Computed values

r²SCAN run on PbSSe (space group Pmn2₁) finished: cell volume = 179.9 Å³, number of formula units Z = 2, volume per atom = 29.98 Å³
r²SCAN run on B₄MnTh (space group Pbam) finished: volume of the conventional unit cell = 259.4 Å³, number of atoms in the cell = 24
GGA-PBE run on GaInO₆Sc₂ (space group R3) finished: unit-cell volume (hexagonal axes) = 355.2 Å³, number of atoms in the cell = 30
DFT-LDA run on C₂CaFe₂La (space group Imma) finished: unit-cell volume (Z = 4) = 377.4 Å³
r2SCAN+SOC run on CdF₆Rb₂ (space group Fm3̄m) finished: volume of the unit cell (36 atoms) = 630.5 Å³, volume per atom = 17.51 Å³
rev-vdW-DF2 run on SbTe (space group P3̄m1) finished: cell volume V = 389.2 Å³, number of atoms in the cell = 12, volume per atom = 32.43 Å³
MACE-MPA-0 (machine-learned potential) run on InGa3AsPSb2 (space group Cm) finished: unit cell volume = 436.7 Å³, number of formula units Z = 2
r²SCAN run on As₃TlZn₄ (space group Amm2) finished: conventional cell volume = 356.5 Å³, number of atoms in the cell = 16